DFT results

Compound & Symmetry & Theory & Remark & Result \\
\hline
MgCdVO₄ & Cm & PET-OMat-S (machine-learned potential) & - & unit cell volume 180.0 Å³; number of atoms in the cell 14 \\
Y₂InGaO₆ & P6̄m2 & PBEsol & - & unit cell volume 131.6 Å³; number of formula units Z 1; volume per atom 13.16 Å³ \\
Na₂MgSiSe₄ & C2 & r2SCAN & - & unit cell volume (Z = 2) 412.3 Å³; volume per atom 25.77 Å³ \\
LaHg₅ & P6/mmm & PET-OMat-S (machine-learned potential) & doubtful: it relaxed to a cell whose proportions differ from the given one's by over 8% & unit cell volume (6 atoms) 164.2 Å³ \\
MgZn3S4 & Pm & HSE06 & - & unit cell volume 165.2 Å³; number of formula units Z 1 \\
InMo₃O₆ & P2₁/m & r2SCAN+rVV10 & - & unit cell volume (20 atoms) 281.8 Å³ \\
Sc₃AlN₄ & P4̄3m & PET-OMat-S (machine-learned potential) & - & unit cell volume 108.8 Å³; number of atoms in the cell 8 \\
WNi₂Al & Fm3̄m & PBE & - & unit cell volume (Z = 4) 206.7 Å³ \\
LiTaO₂ & P6₃/mmc & r2SCAN & - & unit cell volume (8 atoms) 77.52 Å³ \\
WIr₇ & Fm3̄m & BEEF-vdW & - & unit cell volume (Z = 4) 472.2 Å³; volume per atom 14.76 Å³ \\
CoNi₄Cu₅ & P6̄m2 & rev-vdW-DF2 & doubtful & unit cell volume (10 atoms) 110.6 Å³ \\
Rb₂TaSBr₅ & I4mm & HSE06 & - & unit cell volume 614.0 Å³; number of atoms in the cell 18 \\
InGa6P7 & R3m & PBEsol & - & unit cell volume (hexagonal axes) 874.9 Å³; number of atoms in the cell 42 \\
Mg4In3Ge & P4/mmm & AM05 & - & unit cell volume 174.5 Å³; number of atoms in the cell 8 \\
Ti2OsCu3Al2 & Pn-3m & PBE & - & unit cell volume (16 atoms) 223.7 Å³; volume per atom 13.98 Å³ \\
Ru₂Ni & P6̄2m & LDA & - & unit cell volume 73.12 Å³; number of formula units Z 2 \\